Compound & Functional & Remark & Result \\
\hline
hexagonal NbN (10$\bar{1}$0) on top of fcc Cu (100) & r2SCAN+rVV10 & - & work of separation 2.02 J/m²; shortest distance across 2.00 Å; contact potential 0.894 eV \\
hexagonal PrBr$_3$ (10$\bar{1}$1) on top of cubic Ge (100) & r2SCAN+rVV10 & - & work of separation 0.526 J/m²; shortest distance across 2.68 Å; interface dipole 0.233 eV \\
cubic ScSb (100) on top of cubic ZnS (110) & r2SCAN+rVV10 & this method failed a lab check: work of separation & work of separation 0.384 J/m² \\
tetragonal MgF$_2$ (110) on top of fluorite-type HgF$_2$ (111) & r2SCAN+rVV10 & - & work of separation 0.974 J/m²; shortest distance across 1.90 Å; interface dipole 0.598 eV \\
cubic LuS (100) on top of cubic SrO (100), coincidence cell 2 & r2SCAN+rVV10 & this method failed a lab check: work of separation & work of separation 0.592 J/m² \\
cubic NaCl (100) on top of cubic LaAlO$_3$ (110) & r2SCAN+rVV10 & - & work of separation 0.398 J/m²; shortest distance across 2.28 Å; interface dipole -0.761 eV \\
orthorhombic GeSe (100) on top of cubic GaN (110) & r2SCAN+rVV10 & - & work of separation 1.10 J/m²; shortest distance across 1.97 Å; interface dipole -0.35 eV \\
fcc silver(111)/rhombohedral lithium cobalt oxide (0001) interface & r2SCAN+rVV10 & this method failed a lab check: work of separation & work of separation 0.762 J/m² \\
monoclinic MoO$_2$ (100) on top of orthorhombic K$_2$PtS$_2$ (013) & r2SCAN+rVV10 & this method failed a lab check: work of separation & work of separation 1.06 J/m² \\
P63/mmc Mg(0001) on Pmc21 InGaN2(010) [wurtzite (10-10)], fit 3 & r2SCAN+rVV10 & this method failed a lab check: work of separation & work of separation 1.87 J/m² \\
cubic TiN (100) on top of cubic NaBr (100), coincidence cell 2 & r2SCAN+rVV10 & this method failed a lab check: work of separation & work of separation 0.353 J/m² \\
cubic CsF (100) on top of cubic BaF$_2$ (110) & r2SCAN+rVV10 & - & work of separation 0.574 J/m²; shortest distance across 2.69 Å; interface dipole -0.306 eV \\
rutile IrO$_2$ (100) on top of orthorhombic P (010) & r2SCAN+rVV10 & this method failed a lab check: work of separation & work of separation 2.57 J/m² \\
P21/c ZrO2(110) on P63/mmc WS2(0001) & r2SCAN+rVV10 & - & work of separation 0.466 J/m²; shortest distance across 2.84 Å; interface dipole 0.217 eV \\
cubic Gd$_2$O$_3$ (110) on top of zinc-blende AlSb (110) & r2SCAN+rVV10 & - & work of separation 0.80 J/m²; shortest distance across 1.77 Å; interface dipole -1.91 eV \\
rhombohedral CuAlO$_2$ (01$\bar{1}$2) on top of tetragonal AgInSe$_2$ (110) & r2SCAN+rVV10 & - & work of separation 0.71 J/m²; shortest distance across 2.28 Å; interface dipole -0.63 eV \\
cubic ScAl$_3$ (110) on top of tetragonal AlInP$_2$ (100) [zincblende (110)] & r2SCAN+rVV10 & this method failed a lab check: work of separation & work of separation 1.88 J/m² \\
fcc Pt (110) on top of tetragonal PbTiO$_3$ (100) & r2SCAN+rVV10 & this method failed a lab check: work of separation & work of separation 1.66 J/m² \\
hexagonal WC (11$\bar{2}$0) on top of orthorhombic W$_2$C (010) & r2SCAN+rVV10 & - & work of separation 5.66 J/m²; shortest distance across 2.03 Å; contact potential 0.138 eV \\
Pnma BaI2(100) on Fm-3m HfO2(110) & r2SCAN+rVV10 & - & work of separation 0.401 J/m²; shortest distance across 3.06 Å; interface dipole -0.398 eV \\
cubic TaN (100) on top of tetragonal Zr$_2$Si (001) & r2SCAN+rVV10 & - & work of separation 3.12 J/m²; shortest distance across 2.26 Å; contact potential -0.963 eV \\
cubic TiRu (110) on top of columbite CaNb$_2$O$_6$ (010) & r2SCAN+rVV10 & this method failed a lab check: work of separation & work of separation 2.20 J/m² \\
cubic LiCl (100) on top of A-type Nd$_2$O$_3$ (01$\bar{1}$1) & r2SCAN+rVV10 & - & work of separation 0.782 J/m²; shortest distance across 1.85 Å; interface dipole 0.0149 eV \\
cubic NaCl (100) on top of defect chalcopyrite ZnIn$_2$Se$_4$ (001), coincidence cell 2 & r2SCAN+rVV10 & - & work of separation 0.465 J/m²; shortest distance across 2.70 Å; interface dipole -1.16 eV \\
cubic RbAu (110) on top of cubic CsPbBr$_3$ (110) & r2SCAN+rVV10 & - & work of separation 0.66 J/m²; shortest distance across 2.81 Å \\
cubic ZrO$_2$ (110) on top of cubic InAs (110) & r2SCAN+rVV10 & - & work of separation 0.860 J/m²; shortest distance across 2.07 Å; interface dipole -1.57 eV \\
cubic TiW (100) [bcc (100)] on top of tetragonal Ba$_2$HfS$_4$ (001) & r2SCAN+rVV10 & this method failed a lab check: work of separation & work of separation 1.32 J/m² \\
P21/m Pt6Si5(001) on I41/amd LuVO4(100) & r2SCAN+rVV10 & this method failed a lab check: work of separation & work of separation 1.08 J/m² \\
orthorhombic CsCuO (100) on top of rhombohedral BaTiF$_6$ (10$\bar{1}$0) & r2SCAN+rVV10 & - & work of separation 0.362 J/m²; shortest distance across 2.47 Å; interface dipole -1.48 eV \\
P42/mnm Ti2N(210) on P41212 MgAs4(100) & r2SCAN+rVV10 & this method failed a lab check: work of separation & work of separation 2.54 J/m² \\
P6/mmm AlB2(0001) on Pnma PbCl2(001) & r2SCAN+rVV10 & this method failed a lab check: work of separation & work of separation 0.31 J/m² \\
cubic MgTe$_2$ (110) on top of cubic Ge (110) & r2SCAN+rVV10 & - & work of separation 1.21 J/m²; shortest distance across 2.63 Å; interface dipole -0.544 eV \\